GGA-PBEsol predicts that the (010) face of NaHClBr in Cm (6.6 Å thick film) has a surface energy of 0.14 J/m2.
r²SCAN predicts that the (001) face of LiY2TlO in P4/mmm has a surface energy of 1.24 J/m2.
r²SCAN predicts that the (110) face of La3GaO6 in Cmc21 (top layer O, then La, O and Ga) has a surface energy of 0.87 J/m2.
r²SCAN+rVV10 predicts that the (11-28) face of ordered W0.5Mo0.5Se2 in P-6m2 has a surface energy of 1.06 J/m2.
r²SCAN gives the (201) face of MnZr2Se4 in C2/m (top layer Mn0.5Se0.5 (out of MnSe2), then half a plane of Zr, half a plane of Se, half a plane of Se, half a plane of Zr, Mn0.5Se1.5 (out of MnSe2) and Zr) a surface energy of 0.55 J/m2.
r²SCAN gives the (1-10) face of Ca4MgAl2Si3O14 in P1 (remark: perhaps lowered by a distortion) a surface energy of 1.14 J/m2.
r²SCAN gives the (110) face of Pd2ZrGa in Fm-3m a surface energy of 1.44 J/m2.
GGA-PBEsol gives the (331) face of CeIr2 in Fd-3m a surface energy of 2.07 J/m2.
r²SCAN gives the (201) face of cubic silicon diarsenide (top layer As, then As) a surface energy of 0.58 J/m2.
r²SCAN predicts that the (311) face of cubic double perovskite strontium aluminum tantalate has a surface energy of 1.47 J/m2.
r²SCAN predicts that the (001) face of monoclinic double perovskite Sr2CaMoO6 has a surface energy of 1.02 J/m2.
HSE06 predicts that the (11-20) face of MgCo4Ga3 in R-3m (6.1 Å thick film) (remark: doubtful: it includes the strain energy of another functional's geometry) has a surface energy of 0.51 J/m2.